Crystal & Space group & Method & Result \\
\hline
As4Te2S4 & I4_1/amd & r2SCAN+rVV10 & unit cell volume 1478 Å³; number of formula units Z 4 \\
W3MoS2Se6 & P3m1 & HSE06+D3(BJ) & volume of the unit cell 220.1 Å³; number of formula units Z 1 \\
BaAcMgFeO5 & P4mm & HSE06 hybrid DFT & unit cell volume (Z = 1) 127.4 Å³; volume per atom 14.15 Å³ \\
AlNiGe & F-43m & MS-PBEl & cell volume V 175.7 Å³; number of atoms in the cell 12 \\
Pb3Si5 & I-42m & r2SCAN+rVV10 & unit-cell volume (16 atoms) 432.3 Å³ \\
PbCuPt6 & Fm-3m & r2SCAN+rVV10 & unit-cell volume 500.5 Å³; number of formula units Z 4 \\
TaRu3Si2 & P4/mmm & r2SCAN meta-GGA & volume of the conventional unit cell (Z = 1) 80.57 Å³ \\
Hg6Se4TeS & Cm & r2SCAN meta-GGA & unit cell volume 716.8 Å³; number of formula units Z 2; volume per atom 29.86 Å³ \\